{"formula": "AlZn2CuTe4", "sg": "I-42m, #121", "xc": "at 0 K, r2SCAN", "largest clamped Pockels coefficient r [pm/V]": 3.71, "clamped n³r over the permittivity along the field in the best direction [pm/V]": 8.42, "largest clamped n³r [pm/V]": 87.6}